DFT results

Crystal; Symmetry; Theory; Result
Li4Ni3Co(PO4)4; #6; r2SCAN+U; "unit-cell volume 276.9 Å³; number of formula units Z 1; volume per atom 9.890 Å³"
As7P; #1; vdW-DF2; "unit cell volume 219.3 Å³; number of formula units Z 1"
Na4Ac3PuS8; R-3m; r2SCAN+rVV10; cell volume (hexagonal axes, 48 atoms) 1252 Å³
Er8Mn7O24; P-1; r2SCAN+U; volume of the conventional unit cell (39 atoms) 428.2 Å³
CsAsO2; #15; r2SCAN+rVV10; "unit cell volume 338.9 Å³; number of formula units Z 4"
LiNbCoAl intermetallic; #129; DFT-r2SCAN; unit-cell volume (Z = 2) 107.8 Å³
Hg3Sb2AsP3; P31m; r2SCAN+D3(BJ); "volume of the unit cell 250.0 Å³; number of formula units Z 1; volume per atom 27.78 Å³"
Cu5Au2Al; I4/mmm; DFT-r2SCAN; "unit cell volume 213.3 Å³; number of atoms in the cell 16"
Li2Ge2O5; #37; SevenNet-0+D3(BJ) (machine-learned potential); "cell volume 456.9 Å³; number of formula units Z 4"
Al8N4AsP3; #8; PET-OMAD-S (machine-learned potential); "cell volume V 471.8 Å³; number of formula units Z 2"
Ti2CSb; #194; DFT-r2SCAN; "unit cell volume 119.4 Å³; number of formula units Z 2; volume per atom 14.92 Å³"
Ni2Al3 intermetallic; #139; r2SCAN+rVV10; "unit cell volume (Z = 2) 123.9 Å³; volume per atom 12.39 Å³"
Cs4Pd intermetallic; #229; r2SCAN+rVV10; "unit-cell volume 641.5 Å³; number of formula units Z 2"
Sr4O3F2; C2/m; PBEsol+D3; "volume of the conventional unit cell 330.6 Å³; number of atoms in the cell 18"
CdZnO2 (cadmium zinc oxide); #33; DFT-PBEsol; "volume of the conventional unit cell 219.9 Å³; number of atoms in the cell 16"
HfTiO4 (hafnium titanium oxide); #31; DFT-r2SCAN; conventional cell volume (12 atoms) 112.8 Å³
HfGeTe; #129; DFT-r2SCAN; "unit cell volume (6 atoms) 142.0 Å³; volume per atom 23.67 Å³"
PrBiHf2O7 (praseodymium bismuth hafnium oxide); #4; DFT-r2SCAN; "unit-cell volume 623.5 Å³; number of formula units Z 4; volume per atom 14.17 Å³"
CsICl6; R-3m; AM05; "conventional cell volume (hexagonal axes, 24 atoms) 808.2 Å³; volume per atom 33.67 Å³"
CaHfN2 (calcium hafnium nitride); #194; DFT-HSE06; "cell volume V (8 atoms) 103.9 Å³; volume per atom 12.99 Å³"
TiRu2RhAl2 intermetallic; #10; MS-PBEl; cell volume V (6 atoms) 82.30 Å³
MgV2Ru3 intermetallic; #123; r2SCAN+rVV10; "unit cell volume 82.74 Å³; number of atoms in the cell 6; volume per atom 13.79 Å³"
NbWPtAl3 intermetallic; #160; DFT-HSE06; "cell volume (hexagonal axes) 270.2 Å³; number of atoms in the cell 18"
ClF; #14; HSE06+D3; unit-cell volume (Z = 4) 171.5 Å³
Ta6W5Co intermetallic; #71; HSE12; "unit cell volume 393.1 Å³; number of formula units Z 2"
GaThI (gallium thorium iodide); #164; r2SCAN+rVV10; "unit cell volume 180.7 Å³; number of formula units Z 2"
Ag3NbO4; I-42m; DFT-HSE06; cell volume V (16 atoms) 267.3 Å³
MgGeTeO6; #149; DFT-r2SCAN; conventional cell volume (9 atoms) 97.29 Å³
LuIrCoIn intermetallic; #44; DFT-HSE06; cell volume V (8 atoms) 134.2 Å³
MnZnSb2O7; #5; DFT-r2SCAN; unit cell volume (22 atoms) 313.5 Å³
BaCu2SnSe4; I222; DFT-r2SCAN; unit cell volume (16 atoms) 440.5 Å³
BaNiH3 (barium nickel hydride); #194; DFT-r2SCAN; "unit cell volume 125.6 Å³; number of formula units Z 2"